Computed values

Crystal; Theory; Result
Cmcm V2B3(010) on Pnnm FeAs2(101); r²SCAN+rVV10; "shortest distance across 2.29 Å; interface dipole -0.450 eV"
hexagonal GaN(101̄0) covered by ThNi₂(101̄1); r²SCAN+rVV10; "shortest distance across 2.30 Å; interface dipole -0.93 eV"
Im-3m Ir3Ge7(100) on P4/nmm Bi2OS2(001); r²SCAN+rVV10; shortest distance across 2.34 Å
P-62m Pd2Si(0001) on P21/c TlAsS2(10-1); r²SCAN+rVV10; "shortest distance across 2.14 Å; interface dipole 0.435 eV"
TiCoSb(100) covered by Mo₂N(001); r²SCAN+rVV10; "shortest distance across 2.61 Å; interface dipole 0.02 eV"
Pna21 LiB3O5(210) on P41212 SiO2(101); r²SCAN+rVV10; shortest distance across 1.33 Å
CdCN₂(011̄2) covered by Ru₄Si₃(010); r²SCAN+rVV10; "shortest distance across 1.83 Å; interface dipole 0.945 eV"
Pmna PdP2O6(010) on Pm-3m BaSnO3(100); r²SCAN+rVV10; shortest distance across 2.15 Å
SrBi₂Ta₂O₉(100) covered by GaAs(100); r²SCAN+rVV10; "shortest distance across 1.88 Å; interface dipole 0.31 eV"
Immm V3B4(110) on Pm-3m BaSnO3(100), fit 2; r²SCAN+rVV10; "shortest distance across 1.41 Å; interface dipole 0.979 eV"
SiO₂(001) [P4₁2₁2] covered by Co₂AlSi₂(112̄0); r²SCAN+rVV10; shortest distance across 1.73 Å
Cmc21 Si2N2O(100) on Cmc21 Zn2PN3(100), fit 2; r²SCAN+rVV10; shortest distance across 1.82 Å
CaAgAs(101̄0) covered by AcH₂(111); r²SCAN+rVV10; "shortest distance across 2.53 Å; interface dipole -1.69 eV"
CaZrO₃(010) covered by cubic C(100); r²SCAN+rVV10; shortest distance across 1.29 Å
YPtSb(110) covered by In(110), lattice match 3; r²SCAN+rVV10; "shortest distance across 2.77 Å; interface dipole 0.476 eV"
InF₃(0001) covered by LaZn(111); r²SCAN+rVV10; "shortest distance across 2.28 Å; interface dipole -2.23 eV"
ZnTe(100) covered by InGaSb₂(001) [zincblende (100)], lattice match 2; r²SCAN+rVV10; shortest distance across 2.57 Å
AgInTe₂(001) covered by Ag(100); r²SCAN+rVV10; "shortest distance across 2.74 Å; interface dipole -1.21 eV"
Na₂S₅(110) covered by Pb₂ZrTiO₆(100) [perovskite (110)]; r²SCAN+rVV10; shortest distance across 2.28 Å
GeF₂(101) covered by TiB₂(0001); r²SCAN+rVV10; "shortest distance across 2.03 Å; interface dipole -0.279 eV"
ZnTe(111)A covered by Sb₂Te(0001), lattice match 2; r²SCAN+rVV10; shortest distance across 2.85 Å
cubic TaN(100) covered by NbP(001), lattice match 2; r²SCAN+rVV10; shortest distance across 2.08 Å
Fd-3m SrPd2(111) on C2/m In2Ge2O7(110); r²SCAN+rVV10; "shortest distance across 2.11 Å; interface dipole -2.14 eV"
Fd-3m LaRh2(100) on R-3m Bi2Te3(0001); r²SCAN+rVV10; shortest distance across 2.54 Å